Simulation summary

With r2SCAN, we obtain for Ag13Al5 (#6) an ω_p of 5.78 eV, a Fermi velocity v_F (rms) of 9.85 ×10⁵ m/s, a product of resistivity and mean free path of 15.2 ×10⁻¹⁶ Ω m², a minimum unscreened plasma frequency of 5.26 eV, a Drude plasma energy (maximum over directions) of 6.09 eV and a resistivity–mean free path product along the best axis of 14.4 ×10⁻¹⁶ Ω m². With r2SCAN, we obtain for Ni19Si12 (#5) an ω_p of 2.92 eV, a Fermi velocity v_F (rms) of 2.74 ×10⁵ m/s, a product of resistivity and mean free path of 17.6 ×10⁻¹⁶ Ω m², a minimum unscreened plasma frequency of 2.52 eV, a Drude plasma energy (maximum over directions) of 3.14 eV and a resistivity–mean free path product along the best axis of 16.0 ×10⁻¹⁶ Ω m². Calculations on Mg2Pd2Sn (#71) with r2SCAN yield an ω_p of 5.80 eV, a Fermi velocity v_F (rms) of 7.98 ×10⁵ m/s, a product of resistivity and mean free path of 12.7 ×10⁻¹⁶ Ω m², a minimum unscreened plasma frequency of 4.45 eV, a Drude plasma energy (maximum over directions) of 7.21 eV and a resistivity–mean free path product along the best axis of 9.07 ×10⁻¹⁶ Ω m². With r2SCAN, we obtain for RuIr5 (#123) an ω_p of 9.52 eV, a Fermi velocity v_F (rms) of 7.61 ×10⁵ m/s, a product of resistivity and mean free path of 4.32 ×10⁻¹⁶ Ω m², a minimum unscreened plasma frequency of 8.66 eV, a Drude plasma energy (maximum over directions) of 9.92 eV and a resistivity–mean free path product along the best axis of 3.95 ×10⁻¹⁶ Ω m². With r2SCAN, we obtain for HfZrN2 (#166) an ω_p of 7.79 eV, a Fermi velocity v_F (rms) of 9.38 ×10⁵ m/s, a product of resistivity and mean free path of 7.95 ×10⁻¹⁶ Ω m², a minimum unscreened plasma frequency of 7.07 eV, a Drude plasma energy (maximum over directions) of 8.13 eV and a resistivity–mean free path product along the best axis of 7.49 ×10⁻¹⁶ Ω m². Calculations on Zr2Al5Si (#55) with r2SCAN yield an ω_p of 5.25 eV, a Fermi velocity v_F (rms) of 5.85 ×10⁵ m/s, a product of resistivity and mean free path of 11.5 ×10⁻¹⁶ Ω m², a minimum unscreened plasma frequency of 5.04 eV, a Drude plasma energy (maximum over directions) of 5.40 eV and a resistivity–mean free path product along the best axis of 11.3 ×10⁻¹⁶ Ω m². Calculations on EuAu2Si2 (I4/mmm) with r2SCAN yield an ω_p of 4.28 eV, a Fermi velocity v_F (rms) of 5.32 ×10⁵ m/s, a product of resistivity and mean free path of 15.3 ×10⁻¹⁶ Ω m², a minimum unscreened plasma frequency of 4.23 eV, a Drude plasma energy (maximum over directions) of 4.36 eV and a resistivity–mean free path product along the best axis of 13.7 ×10⁻¹⁶ Ω m². With r2SCAN, we obtain for Pr2Ni5B4 (#12) an ω_p of 3.00 eV, a Fermi velocity v_F (rms) of 3.07 ×10⁵ m/s, a product of resistivity and mean free path of 18.3 ×10⁻¹⁶ Ω m², a minimum unscreened plasma frequency of 2.18 eV, a Drude plasma energy (maximum over directions) of 3.64 eV and a resistivity–mean free path product along the best axis of 13.7 ×10⁻¹⁶ Ω m².